Simulation summary

Task: estimate the PBE+D3 result for cubic ordered HgSe<sub>0.25</sub>Te<sub>0.75</sub> (P-43m).
Answer: cell volume (8 atoms) 270.3 Å³

Task: estimate the r²SCAN+rVV10 result for orthorhombic lead yttrium chloride PbYCl<sub>5</sub> (Pna2<sub>1</sub>).
Answer: cell volume 746.2 Å³, number of atoms in the cell 28 and volume per atom 26.65 Å³

Task: estimate the r²SCAN result for MgCdSe2 (P-4m2).
Answer: cell volume (12 atoms) 330.6 Å³

Task: estimate the EAM (force field) result for tetragonal intermetallic AgPt (P4/mmm).
Answer: cell volume 30.63 Å³ and number of formula units Z 1

Q: What does EAM (force field) give for AgNiAl3 (R3m)?
A: The cell volume (hexagonal axes, Z = 3) is 235.9 Å³.

Task: estimate the GGA-PBEsol result for vacancy-ordered double perovskite WCs<sub>2</sub>Cl<sub>6</sub>.
Answer: cell volume (Z = 4) 1036 Å³

Task: estimate the HSE06+D3 result for monoclinic SiGeS<sub>2</sub>Se<sub>2</sub> (P2<sub>1</sub>).
Answer: cell volume 324.3 Å³ and number of formula units Z 2

Q: What does GGA-PBE give for trigonal intermetallic PtCuAl<sub>3</sub> (P3m1)?
A: The cell volume is 78.96 Å³ and the number of atoms in the cell is 5.